Calculated properties

[PET-OMat-S (machine-learned potential)] tetragonal Cu2GeV (I4/mmm): volume of the conventional unit cell (Z = 2) = 108.2 Å³
[r2SCAN] monoclinic GeO4Si (C2/c): unit-cell volume = 594.6 Å³, number of formula units Z = 8
[r2SCAN] hexagonal IrNaS2 (P63/mmc): unit cell volume (Z = 2) = 145.8 Å³, volume per atom = 18.23 Å³
[PBE] NaGd2F7 (C2/m): unit cell volume (20 atoms) = 270.6 Å³
[r2SCAN] rhombohedral Rb2S4ScY (R-3m): volume of the unit cell (hexagonal axes) = 621.1 Å³, number of atoms in the cell = 24
[PBEsol] cubic Rb3SbSe4 (I-43m): unit cell volume (16 atoms) = 557.4 Å³, volume per atom = 34.84 Å³
[rSCAN] tetragonal Pb2Se4SnZn (P4/mmm): volume of the unit cell (Z = 1) = 213.3 Å³
[r2SCAN+rVV10] NaCl-type SnTe: cell volume (8 atoms) = 253.5 Å³
[r2SCAN] tetragonal AlBa2O6Ta (P4/mmm): cell volume = 128.7 Å³, number of formula units Z = 1
[MACE-MPA-0 (machine-learned potential)] NiAs-type STi: cell volume (4 atoms) = 59.36 Å³
[r2SCAN] cubic AsHgZn (F-43m): unit-cell volume = 270.4 Å³, number of formula units Z = 4
[mBEEF] BaLaAu2Zn2 (P-3m1): conventional cell volume = 153.0 Å³, number of atoms in the cell = 6
[MACE-MPA-0 (machine-learned potential)] monoclinic GeN4SiZr (Pm): unit cell volume (Z = 2) = 186.6 Å³, volume per atom = 13.33 Å³
[PBEsol] Fe2Rh8Zn2Sn3Pb (I4/mmm): volume of the unit cell = 476.8 Å³, number of formula units Z = 2, volume per atom = 14.90 Å³
[r2SCAN] tetragonal SnTiZr (I4/mmm) (remark: doubtful): unit-cell volume (Z = 4) = 253.6 Å³, volume per atom = 21.14 Å³
[WC] rock-salt NbC (Fm-3m): unit cell volume = 88.70 Å³, number of formula units Z = 4
[r2SCAN] cubic K2PtBr6 (Fm-3m): unit cell volume (Z = 4) = 1118 Å³, volume per atom = 31.05 Å³
[PET-OMAD-S (machine-learned potential)] rhombohedral As3Ga4Sb (R3m): cell volume V (hexagonal axes) = 578.8 Å³, number of formula units Z = 3, volume per atom = 24.11 Å³
[PBEsol] ZrV2C2 (Immm): unit cell volume (10 atoms) = 120.5 Å³
[PBE+D3(BJ)] trigonal In2NP (P3m1): volume of the conventional unit cell (4 atoms) = 81.17 Å³
[r2SCAN+rVV10] orthorhombic As3Ge3Rb (Pnma): volume of the unit cell (Z = 4) = 730.8 Å³
[PBEsol] monoclinic Pt3Se4 (C2/m): unit cell volume = 273.6 Å³, number of formula units Z = 2, volume per atom = 19.54 Å³
[revPBE+D3] polydymite (Ni3S4) (remark: D3 may have made this false): unit cell volume = 812.0 Å³, number of formula units Z = 8
[PBEsol] TiGaSb (Fdd2): conventional cell volume = 431.2 Å³, number of atoms in the cell = 24